First-principles data

CaWO4 (No. 36) was studied in r2SCAN, where its field gradient Vzz (Ca) equals 4.27 ×10²¹ V/m², its field gradient's asymmetry (Ca) equals 0.37, its quadrupole coupling size (Ca) equals 4.21 MHz, its highest NQR line (Ca) equals 0.889 MHz, its field gradient Vzz (W) equals -29.6 ×10²¹ V/m² and its field gradient's asymmetry (W) equals 0.01.
Within r2SCAN, SnBiP2 (No. 166) is found to have a field gradient Vzz (Sn) of 1.02 ×10²¹ V/m², a field gradient's asymmetry (Sn) of 0.00, a field gradient Vzz (Bi) of -2.01 ×10²¹ V/m², a field gradient's asymmetry (Bi) of 0.00, a quadrupole coupling size (Bi) of 20.6 MHz and a highest NQR line (Bi) of 3.43 MHz.
Ba2Ca2P2S (No. 139) was studied in r²SCAN+rVV10, where its field gradient Vzz (Ba) equals -14.2 ×10²¹ V/m², its field gradient's asymmetry (Ba) equals 0.00, its quadrupole coupling size (Ba) equals 81.2 MHz, its highest NQR line (Ba) equals 40.6 MHz, its field gradient Vzz (Ca) equals -6.25 ×10²¹ V/m² and its field gradient's asymmetry (Ca) equals 0.23.
Within r²SCAN+rVV10, BaSnAsO (No. 186) is found to have a field gradient Vzz (As) of -23.2 ×10²¹ V/m², a field gradient's asymmetry (As) of 0.00, a quadrupole coupling size (As) of 174 MHz, a highest NQR line (As) of 87.2 MHz, a field gradient Vzz (O) of 7.33 ×10²¹ V/m² and a field gradient's asymmetry (O) of 0.00.
SrAg2F4 (C2/m) was studied in r2SCAN, where its field gradient Vzz (Ag) equals -6.22 ×10²¹ V/m², its field gradient's asymmetry (Ag) equals 0.94, its field gradient Vzz (Sr) equals 6.85 ×10²¹ V/m², its field gradient's asymmetry (Sr) equals 0.68, its quadrupole coupling size (Sr) equals 50.5 MHz and its highest NQR line (Sr) equals 8.09 MHz.
MgV2O2F6 (No. 5) was studied in r²SCAN+U, where its field gradient Vzz (Mg) equals 2.71 ×10²¹ V/m², its field gradient's asymmetry (Mg) equals 0.37, its quadrupole coupling size (Mg) equals 13.1 MHz, its highest NQR line (Mg) equals 3.82 MHz, its field gradient Vzz (V) equals 2.33 ×10²¹ V/m² and its field gradient's asymmetry (V) equals 0.75.
Mg6PdBi2 (No. 189) was studied in r2SCAN, where its field gradient Vzz (Pd) equals 8.00 ×10²¹ V/m², its field gradient's asymmetry (Pd) equals 0.00, its quadrupole coupling size (Pd) equals 128 MHz, its highest NQR line (Pd) equals 38.3 MHz, its field gradient Vzz (Bi) equals 7.56 ×10²¹ V/m² and its field gradient's asymmetry (Bi) equals 0.00.
BaSrCdSb2 (Cmc21) was studied in r²SCAN+rVV10, where its field gradient Vzz (Ba) equals 5.42 ×10²¹ V/m², its field gradient's asymmetry (Ba) equals 0.24, its quadrupole coupling size (Ba) equals 30.9 MHz, its highest NQR line (Ba) equals 15.6 MHz, its field gradient Vzz (Sr) equals 2.49 ×10²¹ V/m² and its field gradient's asymmetry (Sr) equals 0.17.
Within r2SCAN, MgRh2Al2 (No. 127) is found to have a field gradient Vzz (Al) of -1.54 ×10²¹ V/m², a field gradient's asymmetry (Al) of 0.08, a quadrupole coupling size (Al) of 5.45 MHz and a highest NQR line (Al) of 1.63 MHz.
Within r2SCAN, Zr2Nb4In3C3 (C2/c) is found to have a field gradient Vzz (Zr) of 3.64 ×10²¹ V/m², a field gradient's asymmetry (Zr) of 0.40, a quadrupole coupling size (Zr) of 15.5 MHz and a highest NQR line (Zr) of 4.51 MHz.
Within r2SCAN, Ag5AsO6 (C2/m) is found to have a field gradient Vzz (As) of -2.94 ×10²¹ V/m², a field gradient's asymmetry (As) of 0.20, a quadrupole coupling size (As) of 22.1 MHz and a highest NQR line (As) of 11.1 MHz.
Within r2SCAN, Zr2ZnN (No. 63) is found to have a field gradient Vzz (Zn) of 4.89 ×10²¹ V/m², a field gradient's asymmetry (Zn) of 0.24, a quadrupole coupling size (Zn) of 14.4 MHz, a highest NQR line (Zn) of 4.28 MHz, a field gradient Vzz (N) of -1.59 ×10²¹ V/m² and a field gradient's asymmetry (N) of 0.11.